Simulation summary

Bi3(TeO6)(BO3) (P63), B vacancy
functional: r2SCAN with HSE06 band edges
zero-phonon line for electron capture in charge state -1: 2.22 eV
classical electron capture barrier for charge state -1: 0.02 eV